At the r²SCAN+U level, LaO6SrTi2 (space group Pc, #7) shows an electron density of states mass of 0.73 m_e, an effective density of conduction states at 300 K of 1.6e+19 per cm³, a distance to the next conduction band of its spin of 0.11 eV, a distance to the conduction bottom of the other spin of 0.31 eV, a hole mass of 2.4 m_e and a hole density of states mass of 4.3 m_e.

According to r2SCAN, HLiNNa (space group Pnma, #62) has an electron density of states mass of 0.39 m_e, an effective density of conduction states at 300 K of 6.2e+18 per cm³, a distance to the next conduction band of 2.21 eV, a hole mass of 1.8 m_e, a hole density of states mass of 5.0 m_e and an effective density of valence states at 300 K of 2.8e+20 per cm³.

At the r2SCAN level, K2SrNb6F18 (space group R-3) shows an electron density of states mass of 38 m_e, an effective density of conduction states at 300 K of 5.9e+21 per cm³, a distance to the next conduction band of 0.03 eV, a hole density of states mass of 29 m_e, an effective density of valence states at 300 K of 3.9e+21 per cm³ and a distance to the next valence band of 1.04 eV.

At the r²SCAN+rVV10 level, Np2PaRb2Se6 (space group C2/m, #12) shows an electron density of states mass of 2.8 m_e, an effective density of conduction states at 300 K of 1.2e+20 per cm³, a distance to the next conduction band of its spin of 0.00 eV, a distance to the conduction bottom of the other spin of 0.45 eV, a hole mass of 36 m_e and a hole density of states mass of 12 m_e.

At the r²SCAN+rVV10 level, As2Rb2Si (space group Ibam, #72) shows an electron density of states mass of 1.4 m_e, an effective density of conduction states at 300 K of 4.3e+19 per cm³, a distance to the next conduction band of 0.04 eV, a hole mass of 0.91 m_e, a hole density of states mass of 1.1 m_e and an effective density of valence states at 300 K of 3e+19 per cm³.

At the r²SCAN+rVV10 level, C5H8N6O (space group P-1) shows an electron density of states mass of 4.3 m_e, an effective density of conduction states at 300 K of 2.3e+20 per cm³, a distance to the next conduction band of 0.29 eV, a hole mass of 5.6 m_e, a hole density of states mass of 9.7 m_e and an effective density of valence states at 300 K of 7.6e+20 per cm³.

According to r2SCAN, ErF6Tm (space group Fm-3m, #225) has an electron density of states mass of 0.64 m_e, an effective density of conduction states at 300 K of 1.3e+19 per cm³ and a distance to the next conduction band of 1.28 eV.

At the r²SCAN+rVV10 level, LaRb3Sm2Te6 (space group C2/m, #12) shows an electron density of states mass of 1.4 m_e, an effective density of conduction states at 300 K of 3.9e+19 per cm³, a distance to the next conduction band of 0.19 eV, a hole mass of 0.62 m_e, a hole density of states mass of 1.2 m_e and an effective density of valence states at 300 K of 3.2e+19 per cm³.

According to r²SCAN+rVV10, Br6K3Rb2Tl (space group C2/m, #12) has an electron density of states mass of 1.1 m_e, an effective density of conduction states at 300 K of 3e+19 per cm³, a distance to the next conduction band of 0.34 eV, a hole mass of 3.4 m_e, a hole density of states mass of 3.7 m_e and an effective density of valence states at 300 K of 1.8e+20 per cm³.

According to r²SCAN+rVV10, BaMnSe4Sn2 (space group Cmcm, #63) has an electron density of states mass of 0.67 m_e, an effective density of conduction states at 300 K of 1.4e+19 per cm³, a distance to the next conduction band of its spin of 0.02 eV, a hole mass of 0.23 m_e, a hole density of states mass of 0.23 m_e and an effective density of valence states at 300 K of 2.7e+18 per cm³.

At the r2SCAN level, Ge2Li2NbOs2V (space group P-4m2, #115) shows an electron density of states mass of 0.65 m_e, an effective density of conduction states at 300 K of 1.3e+19 per cm³, a distance to the next conduction band of 0.08 eV, a hole mass of 0.49 m_e, a hole density of states mass of 0.76 m_e and an effective density of valence states at 300 K of 1.7e+19 per cm³.

At the r²SCAN+rVV10 level, Na3SbSe3 (space group P213, #198) shows an electron density of states mass of 7.9 m_e, an effective density of conduction states at 300 K of 5.6e+20 per cm³, a distance to the next conduction band of 0.00 eV, a hole mass of 4.5 m_e, a hole density of states mass of 12 m_e and an effective density of valence states at 300 K of 1.1e+21 per cm³.

At the r²SCAN+U+rVV10 level, Br8CsCuFe2 (space group C2/m, #12) shows an electron density of states mass of 6.1 m_e, an effective density of conduction states at 300 K of 3.8e+20 per cm³, a distance to the next conduction band of its spin of 0.03 eV, a hole mass of 15 m_e, a hole density of states mass of 9.9 m_e and an effective density of valence states at 300 K of 7.8e+20 per cm³.

At the r²SCAN+U+rVV10 level, AsCl6CoRb (space group C2, #5) shows an electron density of states mass of 17 m_e, an effective density of conduction states at 300 K of 1.7e+21 per cm³, a distance to the next conduction band of its spin of 0.59 eV, a distance to the conduction bottom of the other spin of 0.79 eV, a hole mass of 6.0 m_e and a hole density of states mass of 4.5 m_e.

According to r2SCAN, RbWSbO6 (space group Ima2) has an electron density of states mass of 1.9 m_e, an effective density of conduction states at 300 K of 6.6e+19 per cm³, a distance to the next conduction band of 0.60 eV, a hole mass of 3.7 m_e, a hole density of states mass of 5.8 m_e and an effective density of valence states at 300 K of 3.5e+20 per cm³.

At the r2SCAN level, AsBaF7 (space group P-1, #2) shows an electron density of states mass of 1.0 m_e, an effective density of conduction states at 300 K of 2.5e+19 per cm³, a distance to the next conduction band of 0.59 eV, a hole mass of 3.3 m_e, a hole density of states mass of 11 m_e and an effective density of valence states at 300 K of 8.9e+20 per cm³.